Calculated properties

Zr3As (Cmcm, No. 63) by r2SCAN meta-GGA => calculated density 6.90 g cm⁻³, ΔE vs. competing phases 25 meV per atom, atomization energy per atom 5.79 eV/atom, density of states at the Fermi level 0.72 per eV per atom
Co3(PO4)4 (P21/c, No. 14) by r2SCAN+U shifted to the HSE06 gap => computed absorption edge offset above Eg 0.31 eV, lowest photon energy with direct absorption coefficient α_dir ≥ 10 μm⁻¹ 1.10 eV, α_direct at λ = 589 nm 14 per μm, ideal solar cell efficiency for a 0.5 μm thick absorber with direct absorption only 15.4 %
Lu6Ge4O17 (P2/c) by r2SCAN meta-GGA => Froehlich coupling parameter of the electron polaron 1.94, polaron binding energy E_pol (electron) 122 meV, conduction-band polaron mass 0.61 m_0, Frohlich coupling strength for holes 6.66, average longitudinal optical (LO) phonon energy 61 meV
Y2(CO3)3 (I213), self-trapped electron by r2SCAN meta-GGA => self-trapping energy 1.74 eV, Ec − Et 4.53 eV, structural distortion energy ΔE_dist 2.79 eV, migration barrier 1.12 eV
Na2MgSnTe4 (C2, No. 5) by r2SCAN+rVV10 with independent particles and G0W0's gap, where absorption reaches 1 per μm (remark: by direct transitions alone, 0.26 eV above the indirect gap) => absorption onset (α = 1 μm⁻¹) 2.46 eV
cotunnite (lead(II) chloride) (Pnma, No. 62), [010]–[100] shear strain: +2.25% by DFT (PBEsol) (remark: without LO-TO splitting) => ω_max(Γ) 220 cm-1
SrCeI4 (C2/c, No. 15), (11-1) surface plane, terminated by half a plane of I, with I beneath by r2SCAN meta-GGA => vacuum work function 3.20 eV
BiCoSe (P213, No. 198), substitutional O impurity at the Se site, under the most favorable growth conditions for the defect by r2SCAN with HSE06 band edges => E_f(q = +1, EF = E_VBM) 1.56 eV, E_f(q = 0, EF = E_VBM) 2.12 eV
ZrPd7Sb2 (I4/mmm, No. 139) by r2SCAN meta-GGA => main component Vzz of the EFG tensor at Zr -0.92 ×10²¹ V/m², EFG asymmetry (Zr) 0.00, magnitude of e²qQ/h at the Zr site 3.90 MHz, highest NQR transition frequency for Zr 1.17 MHz, main component Vzz of the EFG tensor at Sb -5.31 ×10²¹ V/m², EFG asymmetry (Sb) 0.00
CeYbSe3 (Cmcm) by r2SCAN+rVV10 => net spin moment 0.00 μB/atom
CrVO4-type indium(III) phosphate by r2SCAN meta-GGA => mean Bader charge on indium atoms 2.11 e, mean Bader charge on phosphorus atoms 3.88 e, mean Bader charge on oxygen atoms -1.50 e
Sr3Al4O9 (P-1, No. 2), n-type conduction by HSE06 + SOC => Seebeck coefficient S at T = 900 K and doping concentration 1e+18 cm⁻³ -528 uV/K, Seebeck coefficient S at T = 900 K and doping concentration 1e+19 cm⁻³ -331 uV/K, Seebeck coefficient S at T = 900 K and doping concentration 1e+20 cm⁻³ -151 uV/K
CuHgInTe3 (Cm, No. 8) by HSE06 + SOC => intrinsic σ/τ at 300 K 0.0011 ×10¹⁸ per Ω m s, intrinsic σ/τ at 600 K 0.082 ×10¹⁸ per Ω m s, intrinsic σ/τ at 900 K 0.42 ×10¹⁸ per Ω m s
BaRh2Ge2 (I4/mmm, No. 139), (101) surface plane, terminated by half a plane of Ba, with Rh beneath by r2SCAN meta-GGA => γ_surf 1.27 J/m^2
GaAlO3 (R32, No. 155) by r2SCAN meta-GGA => a-axis lattice thermal conductivity at 300 K (r2SCAN, phonon BTE) 14.28 W/m-K, b-axis lattice thermal conductivity at 300 K from the Boltzmann transport equation with r2SCAN 14.28 W/m-K, lattice thermal conductivity along [001] at 300 K obtained by solving the BTE with r2SCAN force constants 15.73 W/m-K, phonon mean free path at 50% cumulative lattice thermal conductivity at 300 K (BTE, r2SCAN) 63.3 nm, isotope-pure κph at T = 300 K, averaged over directions (BTE, r2SCAN) 14.87 W/m-K, four-phonon (4ph) share of scattering among the phonons responsible for heat transport at 300 K from the Peierls–Boltzmann equation in r2SCAN 3.2 %
NbMnFeSn (F-43m) by r2SCAN meta-GGA => plasma energy ħω_p 2.47 eV, square root of the mean-square Fermi velocity 3.18 ×10⁵ m/s, λ × ρ0 26.5 ×10⁻¹⁶ Ω m²
tetrafluoromethane (CF4) (I-43m, No. 217) by r2SCAN+rVV10 => computed electronic band gap 10.21 eV
V3Te4Se2 (C2/m, No. 12) by HSE06 hybrid DFT => computed electronic band gap 0.00 eV
MgCd2Sn2Te5 (R-3m, No. 166) by HSE06 hybrid DFT => atomic volume 29.2 Å³ per atom
NH4(C2HO4)(C2H2O4)·2H2O (P-1, No. 2) by r2SCAN+rVV10 => hole effective mass at 13° from [1−11] 10 m_0, hole effective mass at 12° from [111] 14 m_0
Mn3Co3Ga2 (R3m, No. 160), (0001) surface plane by r2SCAN meta-GGA => Ead of F using r²SCAN -1.534 eV
BaLaNi2Ge4 (Amm2, No. 38) by r2SCAN meta-GGA => atomic volume 20.5 Å³ per atom
Sr2Zn2O2SeS (P3m1, No. 156) by r2SCAN meta-GGA => Se c-axis RMS displacement at 298 K 0.100 Å, root-mean-square displacement of selenium perpendicular to the c axis at 298 K 0.091 Å, S c-axis RMS displacement at 298 K 0.100 Å, root-mean-square displacement of sulfur perpendicular to the c axis at 298 K 0.089 Å
NbSn2PtS8 (P2/m, No. 10), two-dimensional structure, 1 monolayer by rVV10 => cleavage energy 0.38 J/m^2